{"formula": "monoclinic CuPuSnS₃", "sg": "No. 11", "xc": "r2SCAN", "ΔH_f [eV per atom]": -1.1}
{"formula": "triclinic KMoF₄", "sg": "No. 2", "xc": "HSE06", "maximum absolute site-projected moment within Mo spheres [μB]": 1.71}
{"formula": "Ti2MoSb", "sg": "P4/mmm", "xc": "r2SCAN", "volume per atom [Å³/atom]": 17}
{"formula": "hexagonal W₃Pt₂", "sg": "No. 194", "xc": "PBEsol", "volume per atom [Å³/atom]": 18}
{"formula": "tetragonal TaRh₂Al", "sg": "No. 123", "xc": "BEEF-vdW", "stiffness matrix element C13 [GPa]": 154.3, "stiffness matrix element C33 [GPa]": 326.6, "stiffness matrix element C44 [GPa]": 123.2, "ν_VRH": 0.286, "longitudinal wave speed c_L in a polycrystal [km s⁻¹]": 5.526, "polycrystalline shear wave velocity [km s⁻¹]": 3.023}
{"formula": "TiIr/ZnO(10-10)", "xc": "r2SCAN", "areal energy density of the interface [J m-2]": -4.25}
{"formula": "orthorhombic CaIrIn₂Al₂", "sg": "No. 51", "xc": "r2SCAN", "first-neighbor distance r(Ir–Al) [Å]": 2.39, "first-neighbor distance r(Ir–In) [Å]": 2.83, "first-neighbor distance r(Ca–Ir) [Å]": 3.17}
{"formula": "CaEu2(BO3)2", "sg": "C2/m", "case": "151Eu Mössbauer spectrum", "xc": "r2SCAN", "isomer shift (IS) at the Eu site relative to EuF₃ [mm/s]": -13.7, "Eu quadrupole coupling constant [mm/s]": 9.85, "electric field gradient V_zz at Eu [×10²¹ V/m²]": 7.84, "asymmetry parameter η of the Eu EFG tensor": 0.13}
{"formula": "tetragonal Mn₃NiH", "sg": "No. 115", "xc": "r2SCAN", "shear modulus [GPa]": 49, "E [GPa]": 127}
{"formula": "(100)-oriented monoclinic CaCuCrS₃ surface", "sg": "No. 11", "case": "outermost layer Cu, subsurface S, from the bulk band edges", "xc": "r2SCAN", "surface IP [eV]": 4.9}
{"formula": "Mn2Si2O7", "sg": "C2/m", "xc": "r2SCAN+U", "Neel temperature [K]": 32, "mean-field ordering temperature [K]": 49, "Curie–Weiss temperature [K]": -25, "spin-wave bandwidth [meV]": 7.1, "spin-wave velocity v_sw (maximum) [km s⁻¹]": 3.2, "minimum magnon velocity v_min [km s⁻¹]": 0.99}
{"formula": "tetragonal Cs₂KThAt₆", "sg": "No. 123", "xc": "r2SCAN+rVV10", "electronic density of states at the Fermi level N(E_F) [per eV per atom]": 0.55}
{"formula": "orthorhombic Co₂Pd₂Cu₃", "sg": "No. 44", "xc": "LDA", "magnetic moment [μ_B/atom]": 0.6}
{"formula": "ScHfGa6", "sg": "P4/mmm", "case": "neutral Sc vacancy, 32-atom cell, from the pure elements", "xc": "SevenNet-l3i5 (machine-learned potential)", "E_f [eV]": 2.1}
{"formula": "rhombohedral Ba₂Zr₇O₁₆", "sg": "No. 148", "case": "zirconium self-interstitial", "xc": "r2SCAN with HSE06 band edges", "remark": "further charges may be stable", "(+4/+3) level relative to the valence band maximum [eV]": 3.71, "(+4/+3) level's depth below the conduction band minimum [eV]": 1.72, "(+3/+2) level relative to the valence band maximum [eV]": 4.30, "(+3/+2) level's depth below the conduction band minimum [eV]": 1.12, "(+2/+1) level relative to the valence band maximum [eV]": 4.50, "(+2/+1) level's depth below the conduction band minimum [eV]": 0.93}
{"formula": "monoclinic BiGeF₇", "sg": "No. 4", "case": "at 300 kelvin", "xc": "r2SCAN", "κ_L,a [W/(m·K)]": 1.1, "b-direction phonon thermal conductivity k_ph [W/(m·K)]": 1.2, "lattice thermal conductivity κ_l in the c direction [W/(m·K)]": 1.1}
{"formula": "LaSc3S6", "sg": "P21/m", "xc": "HSE06+SOC", "Seebeck coefficient along the maximum-conductivity direction at zero doping and T = 900 K [μV K⁻¹]": -398, "S (undoped, second-best conducting axis, 900 K) [μV K⁻¹]": 501, "intrinsic Seebeck coefficient along the least conductive principal axis at 900 K [μV K⁻¹]": -159}
{"formula": "cubic LiMgPtAl", "sg": "No. 216", "xc": "r2SCAN", "L*": 91, "a*": -6, "CIE b*": 36, "chroma C*": 36}
{"formula": "junction between In₀.₁₂₅Ga₀.₈₇₅Sb and GaSb, coherently strained to (110)-oriented GaSb", "xc": "HSE06+SOC", "ΔE_c (GaSb relative to In₀.₁₂₅Ga₀.₈₇₅Sb) [eV]": 0.064, "ΔE_v (In₀.₁₂₅Ga₀.₈₇₅Sb relative to GaSb) [eV]": 0.059, "calculated E_g(In₀.₁₂₅Ga₀.₈₇₅Sb) [eV]": 0.470, "calculated E_g(GaSb) [eV]": 0.593}
{"formula": "orthorhombic Y₅AsSe₄", "sg": "No. 71", "xc": "HSE06", "calculated electronic band gap [eV]": 0.0}
{"formula": "Ag2BeGeSe4", "sg": "I-4", "xc": "HSE06", "HSE06 BTE lattice thermal conductivity κ_L in the best-conducting direction at room temperature [W/(m·K)]": 1.23}
{"formula": "trigonal Tl₃Cd₂MnCl₉", "sg": "No. 164", "xc": "r2SCAN+SOC", "magnetocrystalline anisotropy coefficient [MJ/m³]": 0.0032, "magneto-crystalline anisotropy energy E_MCA [meV per magnetic atom]": 0.0079}
{"formula": "hexagonal YNi₂Ga₃", "sg": "No. 191", "xc": "r2SCAN", "plasma frequency ω_p [eV]": 3.09, "rms band velocity at the Fermi level [×10⁵ m/s]": 3.13, "bulk resistivity × electron mean free path [×10⁻¹⁶ Ω m²]": 17.8, "lowest Drude plasma frequency [eV]": 2.29, "maximum plasma frequency [eV]": 4.26, "resistivity–mean free path product along the best axis [×10⁻¹⁶ Ω m²]": 10.1}
{"formula": "YAlO3", "sg": "Pnma", "xc": "r2SCAN", "band center of the strongest IR absorption [cm^-1]": 442, "absolute infrared intensity of the most intense band [km/mol]": 757, "total infrared absorption intensity [km/mol]": 4313, "highest polar longitudinal optical phonon frequency [cm^-1]": 762}